formula  space group  system  functional  remark  result
NiCdF<sub>6</sub>  R-3  silver-for-cadmium substitution (Ag<sub>Cd</sub>), on 1 of 4 sublattice sites  r2SCAN meta-GGA  -  imaginary part of the refractive index at 589 nm 0.750; n(193 nm) 0.628; imaginary part of the refractive index at 193 nm 0.552
Co5Ni  Pm  -  r2SCAN meta-GGA  doubtful: two programs disagree under PBEsol  imaginary part of the refractive index at 589 nm 4.913; imaginary part of the refractive index at 193 nm 1.411